Computed values

Formula  Symmetry  Method  V/N [Å³ per atom]
Pt9Ni2Cr  P4/mmm, #123  r2SCAN meta-GGA  14